At the r²SCAN level, CaNiSnN2 (space group #160) shows a volume of the unit cell (hexagonal axes) of 216.0 Å³ and a number of atoms in the cell of 15.

At the GGA-PBEsol level, LaCoZn3 (space group #221) shows a volume of the unit cell (5 atoms) of 94.07 Å³.

At the MACE-MPA-0 (machine-learned potential) level, GaAlN2 (space group Pca21) shows a volume of the unit cell of 178.9 Å³, a number of formula units Z of 4 and a volume per atom of 11.18 Å³.

At the MACE-MPA-0 (machine-learned potential) level, CoIrNi2Si8 (space group #166) shows a volume of the unit cell (hexagonal axes) of 498.5 Å³ and a number of formula units Z of 3.